First-principles data

* Ca₂TeBr₂ in P3̄m1: derived from diffusion Monte Carlo on cohesion (with LDA's fixed nodes) and from the RPA on formation and cohesion (on r²SCAN's orbitals) shortfall of the RPA's cohesive energy 0.33 eV per atom
* Mg₄TeS₃ in Pm3̄m: derived from diffusion Monte Carlo on cohesion (with LDA's fixed nodes) and from the RPA on formation and cohesion (on r²SCAN's orbitals) shortfall of the RPA's cohesive energy 0.15 eV per atom